When Tl3CoCl6 [Cmc21] is calculated with r2SCAN+U+rVV10, the magnetic moment at the Co site is 2.60 μB.
We ran r2SCAN meta-GGA on Sr2Pd2Ga [Fdd2] and found that its CIE L* is 79, its color coordinate a* is -2, its b* coordinate in CIELAB colour space is 13 and its CIELAB chroma C* is 13.
When Au2MgSiS4 [Pmn21] is calculated with vdW-DF2, the calculated band-gap energy is 1.41 eV.
When SrSnAs [P4/nmm] is calculated with r2SCAN+rVV10, the bare conduction-electron plasma energy Ep is 4.04 eV, the lowest principal unscreened plasma frequency is 1.96 eV, the energy of the lowest plasmon mode is 12.55 eV, the αs (opaque sample) is 55 %, the light transmittance τv of a 10 nm layer is 42 % and the spectral width of the hyperbolic regime is 0.42 eV.
When holes in Cs4CaMg3F12 [R-3m] is calculated with HSE06 + SOC (remark: The holes are so heavy that they may hop rather than move in bands, which the calculation assumes), the S at carrier concentration 1e+18 cm⁻³ and T = 300 K is 801 uV/K, the S at carrier concentration 1e+19 cm⁻³ and T = 300 K is 603 uV/K, the S at carrier concentration 1e+20 cm⁻³ and T = 300 K is 404 uV/K and the S at carrier concentration 1e+21 cm⁻³ and T = 300 K is 201 uV/K.
When BaPuO2N [P4/mmm] is calculated with r2SCAN shifted to the HSE06 gap, the RI at 589 nm (polarization ⊥ c) is 2.30 and the real part of the refractive index for E ∥ c at 589 nm is 3.03.
When PbBrF (001)/InBr (010) is calculated with r2SCAN+rVV10, the W_sep is 0.198 J m-2, the shortest interatomic distance across the interface is 3.52 Å and the interface dipole is -0.175 eV.
When TiTaSn4 [I4/mcm] is calculated with r2SCAN meta-GGA, the Sn 5p electron count per atom (filled states) is 2.7 and the occupied Sn 5p band centre relative to EF is -2.85 eV.
We ran r2SCAN meta-GGA on LiAgCu2O2 [Ibam] and found that its me* is 1.10 m_e.
We ran r2SCAN+rVV10 with HSE06 band edges on Fm-3m Ag(100) on 4H SiC(10-10) (remark: this method failed a lab check: a barrier's change between two metals on one substrate) and found that its n-type barrier height is 1.91 eV and its p-type barrier height is 1.23 eV.
We ran r2SCAN meta-GGA on a (10-1)-oriented surface of Gd2Ti4O11 [C2/c] (O-terminated, with O and Gd beneath) and found that its local magnetic moment of the topmost Gd atoms is 6.84 μB.
When CaGeTe2 [P4/mmm] is calculated with r2SCAN+rVV10, the mn* parallel to the (001) plane is 0.092 m_e and the c-axis electron effective mass is 0.32 m_e.